Calculated properties

- MoO2 [Fm-3m]: r2SCAN+U electron DOS mass m_de 3.5 m₀, 300 K effective density of conduction-band states N_C 1.6e+20 cm⁻³, gap to the next-higher conduction band in the same spin channel 1.28 eV, absolute energy difference between the majority- and minority-spin conduction band edges 0.28 eV, effective hole mass 1.3 m₀, hole DOS mass m_dh 5.4 m₀
- LiEuB3S6 [Cc]: HSE06 theoretical E_g^dir 2.53 eV
- Mg2CdTe3 [Cmc21]: PBEsol ⟨ε_∞⟩ 6.362, polarization-averaged long-wavelength refractive index 2.522
- EuAg4Sb2 [R-3m]: r2SCAN imaginary part of the interband dielectric function at 0.5 eV 15, imaginary part of the interband dielectric function at 0.75 eV 11, imaginary part of the interband dielectric function at 1 eV 9.1, imaginary part of the interband dielectric function at 1.25 eV 8.1, imaginary part of the interband dielectric function at 1.5 eV 9.5, imaginary part of the interband dielectric function at 2 eV 21
- Nb5VSn2 [P-4m2]: r2SCAN T_MF 357 K, spin wave (SW) bandwidth W_SW 170 meV
- film of Fm-3m PtIn2(111) on Pm-3m MgAg(111): r2SCAN+rVV10 W_sep 2.29 J m⁻², d_min (film–substrate) 2.77 angstrom, contact potential difference Φ(PtIn2) − Φ(MgAg) 0.24 eV
- Sc15NbGe32 [Cm], single niobium impurity atom: r2SCAN dopant solution energy -1.04 eV, dopant solution energy at the solubility limit 0.12 eV, volume change per dopant atom -8.0 Å3, E_b (solute–vacancy) 0.06 eV
- In3AlS6 [Cm], +3.6% shear strain between [100] and [010]: HSE06+D3(BJ) (remark: doubtful: the cells may differ in a second way, such as a distortion that only some of them made, so their differences needn't come from the stated change) frequency of the lowest Γ-point optical mode (negative values denote imaginary frequencies) 23.89 cm⁻¹